| Formula | Symmetry | Theory | Result |
|---|---|---|---|
| GeHfO4 | Cmmm, #65 | PET-OMAD-S+D3(BJ) (machine-learned potential) | volume of the unit cell (Z = 2) 129.4 Å³; volume per atom 10.78 Å³ |
| Cd9O2S7 | P-4m2, #115 | r2SCAN+rVV10 | cell volume 1625 Å³; number of formula units Z 4 |
| SrCaTi2O6 | P4/mmm, #123 | DFT-LDA | volume of the conventional unit cell 112.9 Å³; number of formula units Z 1 |
| Sn2Ge3 | R-3m, #166 | GFN1-xTB (tight binding) | volume of the unit cell (hexagonal axes, 30 atoms) 836.0 Å³ |
| BaPbFeNbO6 | F-43m, #216 | DFT (r2SCAN) | unit cell volume (40 atoms) 522.9 Å³ |
| InB2N2As | Fmm2, #42 | rev-vdW-DF2 | unit-cell volume (Z = 4) 326.0 Å³ |
| Mg3CdO4 | Pmn21, #31 | r2SCAN+rVV10 | unit cell volume (16 atoms) 203.4 Å³ |
| rock-salt ScSb | - | DFT (PBE) | volume of the conventional unit cell (Z = 4) 203.1 Å³; volume per atom 25.39 Å³ |
| B1 AgF | - | SCAN | volume of the conventional unit cell (8 atoms) 118.7 Å³; volume per atom 14.84 Å³ |
| Sc2SbP | P63/mmc, #194 | DFT-LDA | conventional cell volume 164.5 Å³; number of formula units Z 2 |
| YIrAl2 | Cmcm, #63 | PET-OMat-S (machine-learned potential) | conventional cell volume 306.0 Å³; number of atoms in the cell 16 |
| In2Si2O7 | P41212, #92 | DFT (r2SCAN) | conventional cell volume (44 atoms) 493.2 Å³ |
| Sc3RhNi2Si2Ge | Pm | DFT (PBEsol) | volume of the conventional unit cell 134.4 Å³; number of atoms in the cell 9 |
| CaFe3B2 | P6/mmm, #191 | DFT (r2SCAN) | volume of the conventional unit cell 70.92 Å³; number of formula units Z 1 |
| Mg2CoSn | P63/mmc | PET-OMat-S (machine-learned potential) | unit-cell volume 147.1 Å³; number of formula units Z 2 |
| InAl3O6 | R3 | DFT (r2SCAN) | unit cell volume (hexagonal axes) 282.6 Å³; number of formula units Z 3 |
| Zr2As2Te | Immm, #71 | DFT (r2SCAN) | unit cell volume (10 atoms) 264.8 Å³ |
| MoNi6Al | P4/mmm, #123 | r2SCAN+rVV10 | unit cell volume 89.37 Å³; number of formula units Z 1 |
| BaMg2Al2N4 | P4/m, #83 | DFT (PBE) | volume of the unit cell 236.2 Å³; number of atoms in the cell 18 |
| Nb2Tl | I4/mmm | r2SCAN-L | unit cell volume (6 atoms) 119.3 Å³ |
| W | Fm-3m, #225 | DFT (PBEsol) | cell volume V 64.04 Å³; number of atoms in the cell 4; volume per atom 16.01 Å³ |
| K2Ni3Te4 | Fmmm | r2SCAN+rVV10 | volume of the conventional unit cell 969.8 Å³; number of atoms in the cell 36 |
| TaN | P63/mmc, #194 | DFT (r2SCAN) | conventional cell volume (8 atoms) 85.68 Å³ |
| Ga3Al3P4As2 | P3m1 | PBEsol+SOC | unit cell volume 252.8 Å³; number of formula units Z 1 |